DFT results

BaSi6ON8 [Imm2], holes by HSE06 + SOC => maximum power factor per unit relaxation time (PF/τ) at 300 K 24 ×10¹⁰ W/(m K² s), maximum power factor per unit relaxation time (PF/τ) at 600 K 33 ×10¹⁰ W/(m K² s), maximum power factor per unit relaxation time (PF/τ) at 900 K 36 ×10¹⁰ W/(m K² s)
La3AgSiS7 [P63], holes by r2SCAN + SOC => maximum power factor per unit relaxation time (PF/τ) at 300 K 7.1 ×10¹⁰ W/(m K² s), maximum power factor per unit relaxation time (PF/τ) at 600 K 10 ×10¹⁰ W/(m K² s), maximum power factor per unit relaxation time (PF/τ) at 900 K 12 ×10¹⁰ W/(m K² s)